Computed values

Calculations on amorphous hafnium aluminum oxynitride (Al/(Hf+Al) = 0.1, N/(N+O) = 0.5) with r2SCAN+rVV10 (remark: a learned potential made the glass) yield a harmonic vibrational heat capacity per unit mass at 100 K of 0.110 J g⁻¹ K⁻¹, a harmonic vibrational heat capacity per unit mass at 150 K of 0.160 J g⁻¹ K⁻¹, a harmonic vibrational heat capacity per unit mass at 200 K of 0.201 J g⁻¹ K⁻¹, a harmonic vibrational heat capacity per unit mass at 250 K of 0.232 J g⁻¹ K⁻¹, a harmonic vibrational heat capacity per unit mass at 300 K of 0.255 J g⁻¹ K⁻¹ and a harmonic vibrational heat capacity per unit mass at 400 K of 0.285 J g⁻¹ K⁻¹.